{"compound": "LaBi2SbO6", "space_group": "Cmc21", "method": "GGA-PBEsol", "lowest principal piezoelectric d coefficient (E ∥ polar axis) [pC/N]": -4.3, "max. thickness-shear k² [%]": 4.1, "largest thin-film transverse piezoelectric coefficient e31,f [C/m²]": 0.95, "maximum piezoelectric energy-harvesting FOM (e31,f)²/(ε_0ε_r) [GPa]": 2.2}
{"compound": "SrGeP2Se6", "space_group": "P21", "method": "r²SCAN+rVV10", "lowest principal piezoelectric d coefficient (E ∥ polar axis) [pC/N]": -1.5, "max. thickness-shear k² [%]": 1.2, "largest thin-film transverse piezoelectric coefficient e31,f [C/m²]": 0.12, "maximum piezoelectric energy-harvesting FOM (e31,f)²/(ε_0ε_r) [GPa]": 0.1}
{"compound": "NaAsF4", "space_group": "C2", "method": "GGA-PBEsol", "lowest principal piezoelectric d coefficient (E ∥ polar axis) [pC/N]": -17.0, "max. thickness-shear k² [%]": 11.9, "largest thin-film transverse piezoelectric coefficient e31,f [C/m²]": 0.29, "maximum piezoelectric energy-harvesting FOM (e31,f)²/(ε_0ε_r) [GPa]": 2.1}